Crystal & Symmetry & Theory & Result \\
\hline
trigonal Sr$_{3}$SeS$_{2}$ & P$\bar{3}$m1, #164 & r2SCAN & unit cell volume (6 atoms) 171.9 Å³ \\
orthorhombic In$_{2}$TlGaTe$_{4}$ & I222, #23 & PET-OMat-S (machine-learned potential) & unit cell volume (Z = 2) 530.0 Å³; volume per atom 33.12 Å³ \\